| formula | space group | method | result |
|---|---|---|---|
| O5Pd2TiTl | P2_1/c, No. 14 | r²SCAN | volume of the unit cell 460.8 Å³; number of atoms in the cell 36 |
| As4Ga3Na3O12 | I-43d, No. 220 | r²SCAN | volume of the unit cell 1494 Å³; number of formula units Z 4 |